When RbNaGa2H4 (P21/m) is calculated with r2SCAN, the density is 2.78 g/cm³ and the cohesive energy is 2.35 eV/atom.

When cubic Hf₆RuBe₂₂ (Fm3̄m) is calculated with r2SCAN, the density is 7.17 g/cm³, the cohesive energy is 4.66 eV/atom and the states at Fermi level is 0.44 per eV per atom.

When orthorhombic Ca₃Ge (Pnma) is calculated with PBE, the density is 2.47 g/cm³, the cohesive energy is 2.78 eV/atom and the states at Fermi level is 0.40 per eV per atom.

When triclinic Na₂Si₅B₅₀O₁₈ (P1) is calculated with r²SCAN+rVV10, the density is 2.61 g/cm³, the energy above competing phases is 38 meV/atom and the cohesive energy is 6.41 eV/atom.

When rhombohedral SrBe₂TeO₆ (R3̄) is calculated with r2SCAN, the density is 4.58 g/cm³ and the cohesive energy is 5.19 eV/atom.

We ran r²SCAN+U on trigonal CeSiBO₅ (P3₁) and found that its density is 4.73 g/cm³ and its energy above competing phases is -24 meV/atom. Measurements on CeSiBO5 (P31) find a density of 4.61 g/cm³ (stillwellite).

When tetragonal USbS (P4/nmm) is calculated with r²SCAN+rVV10, the density is 8.93 g/cm³, the energy above competing phases is -53 meV/atom, the cohesive energy is 5.24 eV/atom and the states at Fermi level is 0.54 per eV per atom.

We ran r²SCAN+rVV10 on monoclinic ZnTeO₄ (P2₁/c) and found that its density is 6.37 g/cm³, its energy above competing phases is -28 meV/atom and its cohesive energy is 3.92 eV/atom.